RhV5Si2 in No. 115 by PET-OMat-S (machine-learned potential) -> unit-cell volume (8 atoms) 104.5 Å³
ordered Al0.75In1.25O3 in No. 44 by HSE06 hybrid DFT -> cell volume 465.3 Å³, number of atoms in the cell 40
Ga3Cs5Se7 in No. 12 by r2SCAN+rVV10 -> cell volume V (60 atoms) 2120 Å³
Ag4Hg5Al in P4/mmm by DFT (PBEsol) -> cell volume 190.1 Å³, number of formula units Z 1
GaCuTe2 in No. 160 by rev-vdW-DF2 -> cell volume (hexagonal axes, Z = 3) 279.9 Å³
Ti2MoNbO8 in No. 21 by r2SCAN meta-GGA -> volume of the unit cell (24 atoms) 295.7 Å³, volume per atom 12.32 Å³
InAu4AgY2 in No. 166 by r2SCAN meta-GGA -> volume of the unit cell (hexagonal axes, 24 atoms) 494.4 Å³
AlCo3MoTa3 in No. 187 by vdW-DF3-opt1 -> unit cell volume 114.7 Å³, number of formula units Z 1
USc6C6 in R-3 by r2SCAN meta-GGA -> volume of the conventional unit cell (hexagonal axes) 572.9 Å³, number of atoms in the cell 39
Cs2BiReO6 in C2/c by r2SCAN meta-GGA -> cell volume V 925.6 Å³, number of formula units Z 4
SnMgN2 in No. 122 by r2SCAN meta-GGA -> unit cell volume 223.0 Å³, number of formula units Z 4
GaAgTe2 in No. 140 by vdW-DF-cx -> unit-cell volume 404.0 Å³, number of atoms in the cell 16
brannerite-type ZnV2O6 in C2/m by r2SCAN meta-GGA -> cell volume V (18 atoms) 200.3 Å³, volume per atom 11.13 Å³
LaTlTe2 in No. 160 by PET-MAD-S 1.6 (machine-learned potential) -> cell volume (hexagonal axes, Z = 3) 468.8 Å³
3C-Ag by r2SCAN meta-GGA -> unit cell volume 69.12 Å³, number of atoms in the cell 4, volume per atom 17.28 Å³
In2Mg in No. 189 by r2SCAN+SOC -> unit cell volume (Z = 2) 146.0 Å³